At the r2SCAN level, Zn$_2$Pt$_2$Ca$_3$As$_4$ (P-3m1, trigonal) shows a density of states at the Fermi energy of 0.30 per eV per atom. At the r2SCAN level, Zn$_5$Mg$_3$ (Cmmm, orthorhombic) shows a density of states at the Fermi energy of 0.29 per eV per atom.